Q: What does optB86b-vdW give for neutral antisite Se on the Te sublattice (site 5 of 5) in a sheet of Bi3Sb3Se4Te5 (vs. pure elements, 30 atoms/cell) (remark: doubtful: it includes the strain energy of another functional's geometry)?
A: The E_form is -0.30 eV.